Simulation summary

Cs2BaNp2S7 (I4/mmm), 237Np Mössbauer spectrum | r2SCAN+rVV10 | isomer shift against NpAl2 (Np): -22 mm/s
K$_{2}$TlNpO$_{5}$ (Immm), 237Np Mössbauer parameters | r²SCAN | isomer shift against NpAl2 (Np): -82 mm/s | quadrupole coupling (Np): -97.05 mm/s | field gradient Vzz (Np): -49.6 ×10²¹ V/m² | field gradient's asymmetry (Np): 0.03
K2Pd2NpS4 (C2/m), 237Np Mössbauer spectrum | r²SCAN | isomer shift against NpAl2 (Np): 3 mm/s
RbHgNpTe$_{3}$ (Cmcm), 237Np Mössbauer parameters | r2SCAN+rVV10 | isomer shift against NpAl2 (Np): 26 mm/s